VGaO2 [No. 166] | r2SCAN (remark: doubtful: the cells may be in different spin or electronic states, so their differences needn't come from the stated change) | density of states within about 0.2 eV of the Fermi energy 0.657 states/eV per atom | average Fermi velocity 2.888 10⁵ m/s
Ti3InO [No. 63], pressurized to 6 GPa | PBEsol | density of states within about 0.2 eV of the Fermi energy 0.575 states/eV per atom
AuCu2Zn [No. 123] | PBEsol | density of states within about 0.2 eV of the Fermi energy 0.307 states/eV per atom | average Fermi velocity 9.691 10⁵ m/s | G_VRH 45.32 GPa | Young's modulus (Voigt–Reuss–Hill average) 124.0 GPa | c11 191.9 GPa | c12 135.7 GPa
Pd2B [No. 58], (110) surface, t_film = 10.4 Å | MGGAC | density of states within about 0.2 eV of the Fermi energy 0.274 states/eV per atom
Ta3NbN2 [No. 156] | r2SCAN | density of states within about 0.2 eV of the Fermi energy 0.422 states/eV per atom | unscreened plasma energy averaged over polarisation directions 6.074 eV | Drude ħω_p (ab-plane component) 5.570 eV | Drude ħω_p (c-axis component) 6.973 eV | mean ρ_0 × λ over crystal directions 10.14 10⁻¹⁶ Ω m² | basal-plane ρλ 11.67 10⁻¹⁶ Ω m²
hcp tin [No. 194] | HSE06 | density of states within about 0.2 eV of the Fermi energy 0.426 states/eV per atom
Ba2C2Br [No. 15] | HSE06 | density of states within about 0.2 eV of the Fermi energy 0.368 states/eV per atom
Ca2FePbO6 [I4/m], on the lattice of Sr2FePbO6 | LDA | density of states within about 0.2 eV of the Fermi energy 0.507 states/eV per atom | electron spin polarization in an energy window around E_F -56.57 % | largest local spin magnetic moment μ_spin 2.251 μ_B
HfZrSe3Te [No. 156] | r2SCAN | density of states within about 0.2 eV of the Fermi energy 0.138 states/eV per atom
NbRh3B [No. 221] | vdW-DF2 | density of states within about 0.2 eV of the Fermi energy 1.510 states/eV per atom
NbMoS4 [No. 160], [11-20]–[1-100] shear strain: +1.5% | HISS | density of states within about 0.2 eV of the Fermi energy 0.354 states/eV per atom
CaIrAu [Imma] | optPBE-vdW | density of states within about 0.2 eV of the Fermi energy 0.792 states/eV per atom
1T-vanadium diselenide [No. 164], pressurized to 1.5 GPa | PBEsol | density of states within about 0.2 eV of the Fermi energy 0.594 states/eV per atom | average Fermi velocity 3.055 10⁵ m/s | electron spin polarization in an energy window around E_F -1.49 % | largest local spin magnetic moment μ_spin 0.644 μ_B
Pt6AgAu [No. 123], biaxially strained by +3% in the (001) plane | HSE06 | density of states within about 0.2 eV of the Fermi energy 0.621 states/eV per atom
Cu2ZnSnSe3Te [No. 8], biaxially strained by -1.2% in the (001) plane | r2SCAN | density of states within about 0.2 eV of the Fermi energy 0.037 states/eV per atom | ΔE vs. the undeformed cell 1.601 meV atom⁻¹ | avg. in-plane stress (+ = tension) -0.889 GPa
ScAu4 [No. 87], under uniaxial strain of +0.8% in the [110] direction | HSE06 | density of states within about 0.2 eV of the Fermi energy 0.231 states/eV per atom | ΔE vs. the undeformed cell 0.421 meV atom⁻¹ | uniaxial tensile stress (negative in compression) 0.940 GPa
GaBNSb [P3m1] | LDA | density of states within about 0.2 eV of the Fermi energy 0.128 states/eV per atom
AgCu2SbTe4 [No. 121] | PBEsol | density of states within about 0.2 eV of the Fermi energy 0.275 states/eV per atom | G_VRH 16.90 GPa | Young's modulus (Voigt–Reuss–Hill average) 45.91 GPa | c11 68.00 GPa | c12 48.13 GPa | c13 46.15 GPa
Ni2Cu3Au3 [P2/m] | r2SCAN | density of states within about 0.2 eV of the Fermi energy 0.566 states/eV per atom | electron spin polarization in an energy window around E_F -44.02 % | largest local spin magnetic moment μ_spin 0.549 μ_B
titanium [No. 191], under uniaxial strain of -2.4% in the [1-100] direction | AM05 (remark: doubtful: the average over energy may be far from the value at the Fermi level itself, and can even change the other way) | density of states within about 0.2 eV of the Fermi energy 0.990 states/eV per atom
Mn5Ge [No. 164] | LDA | density of states within about 0.2 eV of the Fermi energy 1.295 states/eV per atom | electron spin polarization in an energy window around E_F 30.19 % | largest local spin magnetic moment μ_spin 0.645 μ_B
Fe6AlSi [No. 123] | r2SCAN | density of states within about 0.2 eV of the Fermi energy 0.440 states/eV per atom | electron spin polarization in an energy window around E_F 6.40 % | G_VRH 69.63 GPa | Young's modulus (Voigt–Reuss–Hill average) 182.9 GPa | c11 196.5 GPa | c12 144.5 GPa
Ag3Ga2 [No. 164] | PBEsol | density of states within about 0.2 eV of the Fermi energy 0.255 states/eV per atom
SrCaPt4Sb4 [No. 99], biaxially strained by +4.5% in the (001) plane | PBEsol+SOC (remark: doubtful) | density of states within about 0.2 eV of the Fermi energy 0.509 states/eV per atom
Zr4CuGaC2 [No. 187], lattice fixed to that of Ti4CuGaC2 | rMS-RPBEl | density of states within about 0.2 eV of the Fermi energy 0.431 states/eV per atom
AgCuAl3 [No. 107], (110) surface, t_film = 5.9 Å | PBEsol | density of states within about 0.2 eV of the Fermi energy 0.509 states/eV per atom
Ta3TiC4 [No. 47] | r2SCAN | density of states within about 0.2 eV of the Fermi energy 0.323 states/eV per atom
ScTiAl4 [No. 216] | MS1 | density of states within about 0.2 eV of the Fermi energy 0.466 states/eV per atom
Zr2MoGe2 [No. 127], +3% biaxial (100) strain at constant perpendicular cell length | vdW-DF3-opt1 (remark: doubtful: the k-mesh, or the interpolation on it, may be too coarse) | density of states within about 0.2 eV of the Fermi energy 0.353 states/eV per atom
Ti2NAs [No. 160], (11-20) surface, t_film = 9.4 Å | SCAN+rVV10 | density of states within about 0.2 eV of the Fermi energy 0.435 states/eV per atom
Co2Pt2Cu [No. 44], (010) surface, t_film = 3.6 Å | HSE06 | density of states within about 0.2 eV of the Fermi energy 0.322 states/eV per atom | electron spin polarization in an energy window around E_F -22.23 % | largest local spin magnetic moment μ_spin 2.423 μ_B
HfVSe2Te2 [No. 164] | rev-vdW-DF2 (remark: doubtful) | density of states within about 0.2 eV of the Fermi energy 0.608 states/eV per atom